Simulation summary

At the r²SCAN level, Sr2NiN2 (space group I4/mmm) (at 600 K) shows a median mean free path of heat-carrying phonons of 13 nm, a median v_g (heat carriers) of 2.4 km s⁻¹ and a κ-weighted median phonon relaxation time of 4.9 ps.
According to r²SCAN, TiTaIn2 (space group P4/mmm) has a V_zz at the Ti nucleus of 3.41 ×10²¹ V/m², an asymmetry parameter of the electric field gradient at Ti of 0.00, a magnitude of C_Q(Ti) of 20.4 MHz, a highest Ti NQR frequency of 4.37 MHz, a V_zz at the Ta nucleus of 20.2 ×10²¹ V/m² and an asymmetry parameter of the electric field gradient at Ta of 0.00.
At the r²SCAN+rVV10 level, AsBr5Cl6 (space group P-1) shows an E_hull of 39 meV/atom, a cohesive energy of 1.86 eV/atom and a ρ_calc of 3.32 g/cc.
According to r²SCAN, the (10-11) surface plane of AlB2-type zirconium boride (remark: on (10−11), with the saddle 0.49 eV below the gas) has a ΔE‡_diss from H2O(g) (r²SCAN) of 0.00 eV.